{"formula": "Cu3 Ni1", "sg": "No. 166", "xc": "r²SCAN", "cell volume V (hexagonal axes, 12 atoms) [Å³]": 134.0}
{"formula": "Mg5Pd", "sg": "P-62m", "xc": "r²SCAN", "cell volume V [Å³]": 116.6, "number of formula units Z": 1}
{"formula": "Hf1 Mn1 Pt1 Ti1", "sg": "No. 99", "xc": "r²SCAN", "cell volume V [Å³]": 62.33, "number of formula units Z": 1, "volume per atom [Å³]": 15.58}
{"formula": "Ag1 Al1 Cu2", "sg": "No. 187", "xc": "GGA-PBEsol", "cell volume V (Z = 1) [Å³]": 54.72}
{"formula": "Hg2 O4 W1", "sg": "No. 7", "xc": "HSE", "cell volume V [Å³]": 235.1, "number of formula units Z": 2}
{"formula": "As1 Sb1 Se3", "sg": "No. 14", "xc": "r²SCAN", "cell volume V (Z = 4) [Å³]": 595.2}
{"formula": "Cu1 Ge2 O7 Sr2", "sg": "No. 15", "xc": "r²SCAN", "cell volume V [Å³]": 677.8, "number of atoms in the cell": 48}
{"formula": "MgAuZn2", "sg": "I-4m2", "xc": "GGA-PBEsol", "cell volume V (Z = 2) [Å³]": 125.5}
{"formula": "Pb5 Se6 Sr1", "sg": "No. 12", "xc": "PET-OMat-S (machine-learned potential)", "cell volume V [Å³]": 726.3, "number of atoms in the cell": 24}
{"formula": "Fe1 Li1 Ni2 O4", "sg": "No. 13", "xc": "r2SCAN+U", "cell volume V (16 atoms) [Å³]": 144.8}
{"formula": "Ti4Ru5Al", "sg": "P4/mmm", "xc": "r²SCAN", "cell volume V (Z = 1) [Å³]": 142.0}
{"formula": "WC-type NbN", "xc": "r²SCAN", "cell volume V (2 atoms) [Å³]": 21.72}
{"formula": "MgCdZnSe3", "sg": "P3m1", "xc": "GGA-PBEsol", "cell volume V [Å³]": 152.9, "number of formula units Z": 1}
{"formula": "F8 Mn1 Sb1", "sg": "No. 65", "xc": "r2SCAN+U+rVV10", "cell volume V (Z = 2) [Å³]": 244.2}
{"formula": "HfV5", "sg": "P-3m1", "xc": "AM05", "cell volume V (6 atoms) [Å³]": 85.74}
{"formula": "rock-salt HfC", "xc": "GGA-PBE", "cell volume V [Å³]": 99.83, "number of atoms in the cell": 8}
{"formula": "BaInAlSe4", "sg": "I222", "xc": "r2SCAN+rVV10", "cell volume V (14 atoms) [Å³]": 415.9}
{"formula": "Ag1 Au1 Cs2 K2 Sb2", "sg": "No. 2", "xc": "r²SCAN", "cell volume V [Å³]": 302.4, "number of atoms in the cell": 8}
{"formula": "Ta1 Ti2", "sg": "No. 194", "xc": "MACE-MPA-0 (machine-learned potential)", "remark": "doubtful: it relaxed to a cell whose proportions differ from the given one's by over 8%", "cell volume V (12 atoms) [Å³]": 206.8, "volume per atom [Å³]": 17.23}
{"formula": "Ge1 S8 Si3", "sg": "No. 1", "xc": "rVV10", "cell volume V [Å³]": 282.1, "number of atoms in the cell": 12}
{"formula": "GaSi2P", "sg": "R3m", "xc": "r²SCAN", "cell volume V (hexagonal axes, 12 atoms) [Å³]": 241.9, "volume per atom [Å³]": 20.16}
{"formula": "Al1 Ga3 O6", "sg": "No. 146", "xc": "LDA", "cell volume V (hexagonal axes) [Å³]": 277.4, "number of formula units Z": 3}
{"formula": "Na4Hg4TeSe3", "sg": "Cm", "xc": "r2SCAN+rVV10", "cell volume V [Å³]": 675.2, "number of formula units Z": 2, "volume per atom [Å³]": 28.13}
{"formula": "Zr3Tc2Zn", "sg": "P-3m1", "xc": "GGA-PBE", "cell volume V (Z = 1) [Å³]": 108.2, "volume per atom [Å³]": 18.03}
{"formula": "Ga2 Ir1 Li1", "sg": "No. 225", "xc": "LDA", "cell volume V (Z = 4) [Å³]": 213.1}
{"formula": "Hf2 Pt3", "sg": "No. 139", "xc": "r²SCAN", "cell volume V (Z = 2) [Å³]": 176.2, "volume per atom [Å³]": 17.62}
{"formula": "S10 Sn3 Te2", "sg": "No. 2", "xc": "r2SCAN+rVV10", "cell volume V (15 atoms) [Å³]": 360.2}
{"formula": "Ga1 In3 Sb4", "sg": "No. 215", "xc": "GGA-PBE", "cell volume V [Å³]": 278.7, "number of formula units Z": 1}
{"formula": "Ni1 Sb2 Yb1", "sg": "No. 129", "xc": "GGA-PBE", "cell volume V [Å³]": 180.0, "number of atoms in the cell": 8}
{"formula": "BaClBr", "sg": "R-3m", "xc": "GGA-PBEsol", "cell volume V (hexagonal axes, 18 atoms) [Å³]": 612.2, "volume per atom [Å³]": 34.01}
{"formula": "Hf2 O8 Si1 Zr1", "sg": "No. 119", "xc": "SevenNet-l3i5+D3(BJ) (machine-learned potential)", "cell volume V (Z = 2) [Å³]": 290.8}
{"formula": "Ca1 Hf1 O3", "sg": "No. 148", "xc": "r²SCAN", "cell volume V (hexagonal axes) [Å³]": 404.7, "number of atoms in the cell": 30}